According to PBEsol, SrCeO3 (Pnma) has a ρ_calc of 5.86 g/cc and a decomposition energy ΔEd (compound minus competing phases) of 28 meV/atom. When SrCeO3 (Pnma) is measured, the density is 5.854 g/cm³ (perovskite, from unit-cell volume). According to r2SCAN, CaRhPtSi2 (I-4m2) has a ρ_calc of 7.781 g/cc, an average nearest-neighbor distance ⟨dNN⟩ of 2.564 Å, a cell length a of 4.079 Å, a c-axis lattice parameter of 10.11 Å and an average distance from the Rh site to its 4 nearest neighbors of 2.421 Å. At the r2SCAN level, Cu2Pd3Co (P4/mmm, tetragonal) shows a ρ_calc of 10.5 g/cc. According to r2SCAN, In3Zn3Co3ZrHf2 (Imm2, orthorhombic) has a ρ_calc of 10.11 g/cc, an average nearest-neighbor distance ⟨dNN⟩ of 2.734 Å, a cell length a of 4.485 Å, a b of 13.46 Å, a c-axis lattice parameter of 6.344 Å and an average distance d_avg from Zr to the 8 nearest atoms of 2.771 Å. According to a learned potential, silicon titanium oxynitride glass (Si0.91Ti0.09O1.24N0.507) has a volumetric mass density of 2.586 g/cc, a number density n of 75.310 atoms/nm³ and a ⟨CN_cation⟩ of 4.045. At the r2SCAN level, GaLaCa3Sb4 (Cmc21, orthorhombic) shows a ρ_calc of 4.81 g/cc, a decomposition energy ΔEd (compound minus competing phases) of 72 meV/atom, an atomisation energy per atom of 3.62 eV atom⁻¹ and a total DOS at the Fermi energy of 0.23 per eV per atom. At the r²SCAN+rVV10 level, Mo8Hg3Se16 (P-3m1, trigonal) shows a ρ_calc of 7.21 g/cc, a decomposition energy ΔEd (compound minus competing phases) of 25 meV/atom and an atomisation energy per atom of 4.11 eV atom⁻¹. According to r2SCAN, Al8Si3C9 (R-3, rhombohedral) has a ρ_calc of 3.11 g/cc, a decomposition energy ΔEd (compound minus competing phases) of 259 meV/atom and an atomisation energy per atom of 5.55 eV atom⁻¹. At the r2SCAN level, TiNa2OS2 (P21/c, monoclinic) shows a ρ_calc of 2.36 g/cc, a decomposition energy ΔEd (compound minus competing phases) of -13 meV/atom and an atomisation energy per atom of 4.54 eV atom⁻¹. According to r2SCAN, Co8H (R-3m) has a ρ_calc of 8.79 g/cc, an atomisation energy per atom of 4.43 eV atom⁻¹ and a total DOS at the Fermi energy of 0.56 per eV per atom. According to r2SCAN, MgHfB2O6 (R-3, rhombohedral) has a ρ_calc of 5.43 g/cc, a decomposition energy ΔEd (compound minus competing phases) of 5 meV/atom and an atomisation energy per atom of 6.82 eV atom⁻¹. At the r2SCAN level, Fe6Zn (R-3m) shows a ρ_calc of 7.72 g/cc, a decomposition energy ΔEd (compound minus competing phases) of 113 meV/atom, an atomisation energy per atom of 4.10 eV atom⁻¹ and a total DOS at the Fermi energy of 0.72 per eV per atom. At the r2SCAN level, Sn2Pb2MgSe5 (R3m, rhombohedral) shows a ρ_calc of 6.620 g/cc, an average nearest-neighbor distance ⟨dNN⟩ of 2.958 Å, a cell length a of 4.222 Å, a c-axis lattice parameter of 52.22 Å and an average distance from the Se site to its 6 nearest neighbors of 2.998 Å. At the r²SCAN+rVV10 level, TaNa2N2 (R-3m, rhombohedral) shows a ρ_calc of 5.63 g/cc, a decomposition energy ΔEd (compound minus competing phases) of 67 meV/atom, an atomisation energy per atom of 4.90 eV atom⁻¹ and a total DOS at the Fermi energy of 0.22 per eV per atom. At the r2SCAN level, PbSnS2 (Pmmn) shows a ρ_calc of 6.153 g/cc, an average nearest-neighbor distance ⟨dNN⟩ of 2.773 Å, a cell length a of 4.140 Å, a b of 5.916 Å and an average distance from the S site to its 6 nearest neighbors of 2.981 Å. In the lab, PbSnS2 (teallite, Pnma) shows a density of 6.36 g/cm³ (measured specific gravity). At the r2SCAN level, ZrK2Rb2Po4 (P23, cubic) shows a ρ_calc of 4.57 g/cc, a decomposition energy ΔEd (compound minus competing phases) of -7 meV/atom and an atomisation energy per atom of 3.01 eV atom⁻¹.